formula & symmetry & method & result \\
\hline
TaNi3 & Pmmn & DFT-r2SCAN & unit-cell volume (8 atoms) 95.92 Å³; volume per atom 11.99 Å³ \\
tetragonal calcium osmium platinum silicide (CaOsPtSi2) & #119 & DFT (LDA) & unit-cell volume 163.4 Å³; number of formula units Z 2 \\
tetragonal zinc germanium diarsenide & #115 & DFT-PBE & unit-cell volume 94.20 Å³; number of atoms in the cell 4 \\
ZnSiN2 & I-42d & r2SCANh & unit-cell volume 162.7 Å³; number of formula units Z 4; volume per atom 10.17 Å³ \\
La2Rh2Li & P4/mbm & RPBE & unit-cell volume 239.3 Å³; number of atoms in the cell 10 \\
orthorhombic NiInSn intermetallic & #46 & r2SCAN+rVV10 & unit-cell volume 217.7 Å³; number of formula units Z 4; volume per atom 18.14 Å³ \\
tetragonal AlTlBi2 intermetallic & #122 & DFT-PBEsol & unit-cell volume (16 atoms) 574.2 Å³; volume per atom 35.89 Å³ \\
Cs2RbAgF6 & Fm-3m & DFT-PBEsol & unit-cell volume (40 atoms) 815.8 Å³ \\
orthorhombic CaLaAlSn intermetallic & #38 & r2SCAN+SOC & unit-cell volume (Z = 2) 242.2 Å³ \\
monoclinic WMo7 intermetallic & #10 & DFT-PBE & unit-cell volume (8 atoms) 126.9 Å³ \\
Sc3ReAu2 & P-3m1 & DFT-r2SCAN & unit-cell volume 110.2 Å³; number of atoms in the cell 6 \\
B1 silver(I) chloride & - & GFN1-xTB (tight binding) & unit-cell volume (8 atoms) 173.7 Å³ \\